Calculated properties

Crystal	Space group	Case	Functional	Computed band gap [eV]
CrAsO<sub>4</sub>	Imma, orthorhombic	-	r²SCAN+U	2.92
SrAg<sub>2</sub>PbF<sub>8</sub>	Pmmm, orthorhombic	-	DFT-r2SCAN	0.00
BaAg<sub>2</sub>IrF<sub>8</sub>	P2/m, monoclinic	-	DFT-r2SCAN	0.22
Cd<sub>6</sub>Te<sub>3</sub>S<sub>2</sub>Se	Cm, monoclinic	-	r²SCAN50	3.67
SbAl7P2As6	Pm	-	HLE17	0.50
Sn<sub>2</sub>TeSe<sub>6</sub>	C2/m, monoclinic	2D sheet, 2 layers	HSE06+D3	0.93
GaVO<sub>3</sub>	P2<sub>1</sub>/m, monoclinic	-	r²SCAN+U	1.98
Pd9NiAg2	P4/mmm	-2% biaxial strain in the (001) plane	TM	0.00